Calculated properties

| crystal | space group | functional | remark | total magnetic moment [μB per formula unit] |
|---|---|---|---|---|
| Th2N2Te | I4/mmm | HSE06 | - | 0.00 |
| Fe1 O2 Se4 V1 Y2 | C2/m | r²SCAN | doubtful: the cell isn't fully relaxed; another spin order may be lower | 5.03 |
| Ba1 F3 Rb1 | R3c | HSE06 | - | 0.00 |
| CaAu2F8 | I4/m | r²SCAN | - | 0.00 |
| ScHfN2 | R-3m | r²SCAN | - | 0.00 |
| Cr2 F6 V1 | C2 | PBE+U | - | 5.00 |
| Sr2YBiCu2O7 | Ima2 | r²SCAN+U | - | 0.00 |
| Fe3Ge | Pm-3m | r²SCAN | - | 7.79 |
| Heusler Co2FeGe | - | HSE06+D3 | - | 6.0 |
| Mn2FeCoNi2 | P3m1 | LDA+SOC | another spin order may be lower | 11.61 |
| Mo1 Re1 S9 Te1 W3 | Cm | HSE06+D3(BJ) | another spin order may be lower | 1.00 |
| BaCuB2O5 | C2 | HSE06 | - | 1.00 |
| CaTe2Br | Cmcm | LDA | - | 0.00 |
| Nd1 Rb1 Te4 | P4/nbm | PBE | 4f moments left out | 0.00 |
| WReS4 | P-6m2 | rev-vdW-DF2 | - | 0.38 |
| Te8 Ti3 V1 | R-3m | rVV10 | - | 1.29 |
| Ba4IrIn | C2/c | r²SCAN | - | 0.1 |
| Br32 Ga8 Ge3 Pt1 | C2/m | rev-vdW-DF2 | - | 2.00 |
| Ca2CdAs2 | Cm | r²SCAN | - | 0.00 |
| LiNbO3-type FeGaO3 | R3c | r²SCAN | - | 0.00 |
| Fe7 Si1 Zr4 | R-3m | r²SCAN | the magnetic order is undecided | 11.64 |
| K2FeGeTe4 | I-42m | PBE0-1/3 | - | 4.0 |
| S3 Se5 V2 W2 | P3m1 | PBE+D3(BJ) | another spin order may be lower | 1.58 |
| Co7 Li4 O16 | P21 | r²SCAN+rVV10 | another spin order may be lower | 11.00 |
| GdCrRu4Si3 | P4/nmm | r²SCAN | - | 0.00 |
| D022 VAl3 | I4/mmm | RPBE | - | 0.00 |
| BaFe12O19 | P63/mmc | r²SCAN+U | - | 20.00 |
| Pd8Cu2In | C2/m | r²SCAN | - | 0.00 |
| Zr3MnO | Pm-3m | HSE06 | another spin order may be lower | 3.18 |
| Al1 Co1 Ni1 Ti1 | P4mm | PBE | another spin order may be lower | 0.85 |
| CuHgO2 | I41/a | r²SCAN | - | 0.00 |
| Fe7Co4Ni3 | P4/mmm | r²SCAN | another spin order may be lower | 30.49 |